First-principles data

crystal & space group & functional & result \\
\hline
Au1 Ba2 Sr1 & Pnna & r2SCAN & ΔE$_{hull}$ 5 meV atom⁻¹; crystal binding energy relative to isolated atoms 2.76 eV atom⁻¹; ρ 4.50 g/cm3; E$_{form}$ (SOC) -0.438 eV atom⁻¹ \\
Pt6Zn8Ga & R-3 & r2SCAN & principal EFG component V$_{zz}$ at the Ga site 11.0 ×10²¹ V/m²; η of the EFG at Ga 0.00; magnitude of the Ga quadrupole coupling constant 45.5 MHz; highest ν$_{NQR}$(Ga) 22.8 MHz \\
Cd1 K2 O12 Pu3 & P2/c & r2SCAN & N$_V$ (300 K) 1.2e+21 cm⁻³; spacing between the uppermost valence band and the next one of like spin 0.00 eV; E$_{VBM}$ − E$_{VBM}$(opposite spin) 0.31 eV \\
F1 S1 Sm1 & P4/nmm & r2SCAN & DOS within ~0.2 eV of E$_F$ 0.788 states/eV per atom; spin polarisation near the Fermi level 98.84 %; maximum site-projected spin moment 4.989 μB \\